First-principles data

| Formula | Symmetry | Method | Result |
|---|---|---|---|
| LiPbP | R-3m | r2SCAN shifted to the HSE06 gap with spin–orbit coupling | n(0) 3.78; electronic part of the relative permittivity (εel) 14.3; 589 nm refractive index 4.31; birefringence Δn at long wavelengths 0.110; birefringence at 589 nm 0.994; direct-transition absorption onset at α = 1 × 10⁴ cm⁻¹ 0.70 eV |
| Tl3ScPu2S6 | C2/m | r2SCAN+rVV10 shifted to the HSE06 gap | n(0) 2.61; electronic part of the relative permittivity (εel) 6.83; 589 nm refractive index 2.86; birefringence Δn at long wavelengths 0.061; birefringence at 589 nm 0.174; direct-transition absorption onset at α = 1 × 10⁴ cm⁻¹ 2.23 eV |
| In3AsO7 | C2221 | r2SCAN shifted to the HSE06 gap | n(0) 2.01; electronic part of the relative permittivity (εel) 4.03; 589 nm refractive index 2.06; birefringence Δn at long wavelengths 0.026; birefringence at 589 nm 0.022; direct-transition absorption onset at α = 1 × 10⁴ cm⁻¹ 3.65 eV |
| TlWF6 | P-1 | r2SCAN+U shifted to the HSE06 gap | n(0) 1.71; electronic part of the relative permittivity (εel) 2.94; 589 nm refractive index 1.76; birefringence Δn at long wavelengths 0.034; birefringence at 589 nm 0.044; direct-transition absorption onset at α = 1 × 10⁴ cm⁻¹ 4.35 eV |
| K2PdBr4F2 | C2/m | r2SCAN+rVV10 shifted to the HSE06 gap | n(0) 2.13; electronic part of the relative permittivity (εel) 4.52; 589 nm refractive index 2.47; birefringence Δn at long wavelengths 0.520; birefringence at 589 nm 0.939; direct-transition absorption onset at α = 1 × 10⁴ cm⁻¹ 2.36 eV |
| K2UO2I4 | C2/m | r2SCAN shifted to the HSE06 gap with spin–orbit coupling | n(0) 1.93; electronic part of the relative permittivity (εel) 3.72; 589 nm refractive index 2.08; birefringence Δn at long wavelengths 0.198; birefringence at 589 nm 0.374; direct-transition absorption onset at α = 1 × 10⁴ cm⁻¹ 2.32 eV |
| Nd(SeO3)Cl | Pnma | r2SCAN shifted to the HSE06 gap | n(0) 1.91; electronic part of the relative permittivity (εel) 3.66; 589 nm refractive index 1.95; birefringence Δn at long wavelengths 0.030; birefringence at 589 nm 0.033; reciprocal dispersive power 38 |
| CsKNa2I4 | P2/m | r2SCAN+rVV10 shifted to the HSE06 gap | n(0) 1.78; electronic part of the relative permittivity (εel) 3.18; 589 nm refractive index 1.83; birefringence Δn at long wavelengths 0.012; birefringence at 589 nm 0.013; reciprocal dispersive power 25 |
| Li3Ca2PaS6 | C2/m | r2SCAN shifted to the HSE06 gap | n(0) 2.24; electronic part of the relative permittivity (εel) 5.01; 589 nm refractive index 2.35; birefringence Δn at long wavelengths 0.030; birefringence at 589 nm 0.030; reciprocal dispersive power 15 |
| La2S6O21 | P-1 | r2SCAN shifted to the HSE06 gap | n(0) 1.59; electronic part of the relative permittivity (εel) 2.53; 589 nm refractive index 1.60; birefringence Δn at long wavelengths 0.014; birefringence at 589 nm 0.014; reciprocal dispersive power 81 |
| MgGaVO4 | P41 | r2SCAN+U shifted to the HSE06 gap | n(0) 1.91; electronic part of the relative permittivity (εel) 3.64; 589 nm refractive index 1.96; birefringence Δn at long wavelengths 0.049; birefringence at 589 nm 0.066; reciprocal dispersive power 21 |
| MnInTiSe3 | P21/m | r2SCAN shifted to the HSE06 gap | n(0) 3.24; electronic part of the relative permittivity (εel) 10.5; 589 nm refractive index 4.04; birefringence Δn at long wavelengths 0.165; birefringence at 589 nm 0.418; direct-transition absorption onset at α = 1 × 10⁴ cm⁻¹ 1.51 eV |